Simulation summary

SevenNet-l3i5 (machine-learned potential) predicts that Ir₂RbCs₃Cl₂Br₁₀ [Pmm2] has a conventional cell volume of 638.4 Å³ and a number of formula units Z of 1.
DFT-r2SCAN predicts that Y4PdPSe2 [P2/m] has a cell volume V (Z = 1) of 191.0 Å³.
PET-OMat-S (machine-learned potential) predicts that HgTe (mercury(II) telluride) [F4̄3m] has a unit cell volume (Z = 4) of 296.6 Å³ and a volume per atom of 37.08 Å³.
vdW-DF2 gives ZnGaNi₂ [P6₃/mmc] a unit cell volume of 116.2 Å³ and a number of formula units Z of 2.
DFT-PBE gives LaPt₂B₂C (lanthanum platinum borocarbide) [I4/mmm] a unit cell volume of 163.5 Å³, a number of atoms in the cell of 12 and a volume per atom of 13.62 Å³.
DFT-HSE06 predicts that PbCaP₂ [I4̄2d] has a cell volume V (Z = 4) of 474.6 Å³.
HSEsol predicts that PrKSiS₄ [P2₁] has a unit cell volume (Z = 2) of 354.3 Å³.
DFT-PBEsol predicts that Al₂SbAs [P4̄m2] has a unit cell volume of 104.0 Å³ and a number of atoms in the cell of 4.
DFT-HSE06 predicts that ZnHg₂Cd₂Se₂S₃ [Cm] has a volume of the unit cell of 516.2 Å³ and a number of formula units Z of 2.
DFT-PBEsol gives Al₇Cu₂Ni₃Co₂ [Amm2] a volume of the conventional unit cell (28 atoms) of 333.1 Å³.
DFT-r2SCAN gives ZrHfGe₂O₈ [C222] a unit cell volume (24 atoms) of 295.5 Å³ and a volume per atom of 12.31 Å³.
DFT-PBE gives Mo₂WTaP₄ [Pmm2] a conventional cell volume of 119.2 Å³ and a number of formula units Z of 1.
DFT-r2SCAN predicts that BeIr₂Mn [Fm3̄m] has a cell volume of 197.4 Å³, a number of formula units Z of 4 and a volume per atom of 12.34 Å³.
PET-OMAD-S (machine-learned potential) gives Hf₂LaKO₆ [Amm2] a unit cell volume (20 atoms) of 276.7 Å³.
DFT-HSE06 predicts that SnCoZn₂ [P6₃/mmc] has a unit cell volume (Z = 2) of 125.0 Å³ and a volume per atom of 15.62 Å³.
DFT-r2SCAN gives Fe10Si [C2/m] a unit cell volume of 254.0 Å³ and a number of atoms in the cell of 22.
SCAN gives Al₂CdB₆ [P6/mmm] a conventional cell volume (9 atoms) of 84.63 Å³.
r2SCAN+rVV10 gives AgHg3As2Cl3 [C2/c] a volume of the conventional unit cell of 2769 Å³ and a number of atoms in the cell of 108.
r2SCAN+U predicts that MnMg₂F₆ [P3̄1m] has a unit-cell volume (Z = 1) of 103.4 Å³.
optB86b-vdW predicts that BaHgS2 [Pmc21] has a unit cell volume of 443.5 Å³ and a number of formula units Z of 4.
DFT-r2SCAN predicts that CuScTe2 [P3m1] has a unit cell volume of 103.8 Å³ and a number of atoms in the cell of 4.
DFT-HSE06 predicts that CdGeO3 [C2/c] has a cell volume V (40 atoms) of 528.0 Å³.
DFT-r2SCAN gives Ba₄SiTe₂ [I4̄2d] a conventional cell volume of 1120 Å³, a number of formula units Z of 4 and a volume per atom of 39.99 Å³.
r2SCAN+U predicts that IrNiBaRbO₆ [R3̄m] has a volume of the unit cell (hexagonal axes) of 829.8 Å³ and a number of formula units Z of 6.